Calculated properties

crystal  space group  method  result
cementite (Fe3C)  Pnma  r²SCAN+D4  unit-cell volume (Z = 4) 152.5 Å³
Au₃AgSb  No. 10  PBEsol  unit-cell volume 202.0 Å³; number of formula units Z 2; volume per atom 20.20 Å³
ZrNbSe₂Te₂  No. 10  PBEsol  unit-cell volume (Z = 1) 148.5 Å³; volume per atom 24.75 Å³
Be₃HgTe₄  No. 215  HSE06  unit-cell volume 202.5 Å³; number of formula units Z 1; volume per atom 25.32 Å³